LaMg6Ga2 (P4/mmm)
functional: r2SCAN
energy above hull: 4 meV/atom
cohesive energy: 2.49 eV/atom
states at Fermi level: 0.35 per eV per atom
unenhanced Sommerfeld coefficient: 7.47 mJ/(mol K²)
density: 3.44 g/cm³

Rb3Na2As4 (C2/m)
functional: r2SCAN+rVV10
energy above hull: 0.0 meV/atom
cohesive energy: 2.46 eV/atom
states at Fermi level: 0.15 per eV per atom
unenhanced Sommerfeld coefficient: 3.15 mJ/(mol K²)
density: 3.54 g/cm³

Zr6RhSb2 (P-62m)
functional: r2SCAN
energy above hull: 0.0 meV/atom
cohesive energy: 5.70 eV/atom
states at Fermi level: 0.63 per eV per atom
unenhanced Sommerfeld coefficient: 13.23 mJ/(mol K²)
density: 7.58 g/cm³
formation energy with spin-orbit coupling: -0.737 eV/atom

LaYSbTe (R3m)
functional: r2SCAN+rVV10
energy above hull: 13 meV/atom
cohesive energy: 5.09 eV/atom
states at Fermi level: 0.42 per eV per atom
unenhanced Sommerfeld coefficient: 3.92 mJ/(mol K²)
density: 6.25 g/cm³
formation energy with spin-orbit coupling: -1.623 eV/atom

La2Ni3AlSn4 (P-4m2)
functional: r2SCAN
energy above hull: 126 meV/atom
cohesive energy: 4.41 eV/atom
states at Fermi level: 0.43 per eV per atom
unenhanced Sommerfeld coefficient: 10.1 mJ/(mol K²)
density: 7.54 g/cm³
formation energy with spin-orbit coupling: -0.567 eV/atom

WCrAl (Pnma)
functional: r2SCAN
energy above hull: 123 meV/atom
cohesive energy: 5.05 eV/atom
states at Fermi level: 0.09 per eV per atom
unenhanced Sommerfeld coefficient: 0.63 mJ/(mol K²)
density: 10.24 g/cm³
formation energy with spin-orbit coupling: -0.021 eV/atom

InSbSe4 (P2/m)
functional: r2SCAN+rVV10
energy above hull: 67 meV/atom
cohesive energy: 3.05 eV/atom
states at Fermi level: 0.10 per eV per atom
unenhanced Sommerfeld coefficient: 1.50 mJ/(mol K²)
density: 5.88 g/cm³
formation energy with spin-orbit coupling: -0.340 eV/atom

Rb3Pa2USe6 (C2/m)
functional: r2SCAN+rVV10
energy above hull: 22 meV/atom
cohesive energy: 4.77 eV/atom
states at Fermi level: 0.59 per eV per atom
unenhanced Sommerfeld coefficient: 16.7 mJ/(mol K²)
density: 6.46 g/cm³
formation energy with spin-orbit coupling: -1.544 eV/atom